Calculated properties

According to DFT (LDA), ZnHfSiO5 (C2/c) has a cell volume V of 400.1 Å³ and a number of atoms in the cell of 32.

According to MACE-MPA-0 (machine-learned potential), Ge2SeTe (R-3m, no. 166) has a cell volume V (hexagonal axes, 12 atoms) of 296.6 Å³ and a volume per atom of 24.72 Å³.

According to r2SCAN+rVV10, RbPbCl3 (P4/nmm) has a unit cell volume of 290.3 Å³ and a number of formula units Z of 2.

At the r2SCAN+rVV10 level, SmAlSF4 (C2/m, no. 12) shows a unit cell volume (140 atoms) of 1942 Å³.